r²SCAN with HSE06 band edges run on orthorhombic BaGeO₃, O-site F, 4a site, fractional coordinates 0.24, 0.1, 0.59, growth limit where the defect forms most readily finished: formation energy with Fermi level at valence band top (charge +1) = -2.27 eV, formation energy with Fermi level at valence band top (charge 0) = 1.79 eV, formation energy with Fermi level at valence band top (charge -1) = 5.06 eV
r²SCAN with HSE06 band edges run on triclinic Ba₄La₃F₁₇ (space group P1, No. 1), missing F atom, 1a site, fractional coordinates 0.52, -0.0, 0.83, growth limit where the defect forms most readily (remark: further charges may be stable) finished: formation energy with Fermi level at valence band top (charge +1) = -6.85 eV, formation energy with Fermi level at valence band top (charge -1) = 8.30 eV
r²SCAN with HSE06 band edges run on Cu2BeSnS4 (space group I-42m), Cu on Sn's site, in the growth that favours it most (remark: further charges may be stable) finished: formation energy with Fermi level at valence band top (charge +1) = 1.51 eV, formation energy with Fermi level at valence band top (charge -1) = 1.89 eV, formation energy with Fermi level at valence band top (charge -2) = 3.08 eV, formation energy with Fermi level at valence band top (charge -3) = 4.80 eV
r²SCAN with HSE06 band edges run on monoclinic Ge(SO₃)₂ (space group P2₁/c, No. 14), Li interstitial, growth conditions giving the lowest defect formation energy finished: formation energy with Fermi level at valence band top (charge +1) = -1.28 eV
r²SCAN with HSE06 band edges run on La2OSeF2 (space group R-3m), La vacancy, site 6c at 0 0 0.13, in the growth that favours it most finished: formation energy with Fermi level at valence band top (charge +1) = 3.87 eV, formation energy with Fermi level at valence band top (charge 0) = 5.26 eV, formation energy with Fermi level at valence band top (charge -1) = 5.95 eV, formation energy with Fermi level at valence band top (charge -2) = 6.58 eV, formation energy with Fermi level at valence band top (charge -3) = 7.75 eV
r²SCAN with HSE06 band edges run on orthorhombic SrCaZnP₂ (space group Cmc2₁, No. 36), Zn-site Al, growth conditions giving the lowest defect formation energy finished: formation energy with Fermi level at valence band top (charge +1) = -0.17 eV, formation energy with Fermi level at valence band top (charge 0) = 0.81 eV
r²SCAN with HSE06 band edges run on half-Heusler ScPtSb (space group F4̄3m, No. 216), H interstitial, growth conditions giving the lowest defect formation energy finished: formation energy with Fermi level at valence band top (charge +1) = 1.79 eV, formation energy with Fermi level at valence band top (charge -1) = 2.24 eV
r²SCAN with HSE06 band edges run on cubic TaRuAs (space group F4̄3m, No. 216), missing Ru atom, growth conditions giving the lowest defect formation energy finished: formation energy with Fermi level at valence band top (charge +3) = 1.41 eV, formation energy with Fermi level at valence band top (charge +2) = 0.86 eV, formation energy with Fermi level at valence band top (charge +1) = 1.90 eV, formation energy with Fermi level at valence band top (charge -1) = 4.16 eV, formation energy with Fermi level at valence band top (charge -3) = 6.77 eV, formation energy with Fermi level at valence band top (charge -4) = 7.88 eV
r²SCAN with HSE06 band edges run on GaAlO3 (space group Pna21), Mg on Al's site, site 4a at 0.19 0.16 0.41, in the growth that favours it most (remark: further charges may be stable) finished: formation energy with Fermi level at valence band top (charge 0) = 1.47 eV, formation energy with Fermi level at valence band top (charge -1) = 3.34 eV
r²SCAN with HSE06 band edges run on orthorhombic ordered Mg₀.₇₅Hg₀.₂₅S (space group Pmn2₁, No. 31), native S interstitial, growth conditions giving the lowest defect formation energy (remark: further charges may be stable) finished: formation energy with Fermi level at valence band top (charge +4) = -0.44 eV, formation energy with Fermi level at valence band top (charge +3) = -0.09 eV, formation energy with Fermi level at valence band top (charge +2) = -0.37 eV, formation energy with Fermi level at valence band top (charge +1) = 0.48 eV, formation energy with Fermi level at valence band top (charge 0) = 1.29 eV, formation energy with Fermi level at valence band top (charge -1) = 4.61 eV
r²SCAN with HSE06 band edges run on rhombohedral Sr₂O(CN₂) (space group R3̄m, No. 166), Sr-site La, growth conditions giving the lowest defect formation energy (remark: further charges may be stable) finished: formation energy with Fermi level at valence band top (charge +1) = -2.79 eV
r²SCAN with HSE06 band edges run on orthorhombic Li₂GeO₃ (space group Cmc2₁, No. 36), O-site N, 4a site, fractional coordinates 0, 0.37, 0.86, growth limit where the defect forms most readily (remark: further charges may be stable) finished: formation energy with Fermi level at valence band top (charge 0) = 2.64 eV, formation energy with Fermi level at valence band top (charge -1) = 5.09 eV